First-principles data

| Crystal | Symmetry | Case | Functional | Result |
|---|---|---|---|---|
| trigonal Br6NaNpRb | P-31c, trigonal | - | r2SCAN+U | mean Rb Bader volume 30.5 Å3; mean Na Bader volume 9.8 Å3; mean Np Bader volume 19.6 Å3; mean Br Bader volume 44.3 Å3 |
| tetragonal As4SiSnZn2 | I-4, tetragonal | Si_Sn, under the most favorable growth conditions for the defect | r2SCAN with HSE06 band edges | E_f(q = 0, E_F = E_VBM) 0.11 eV |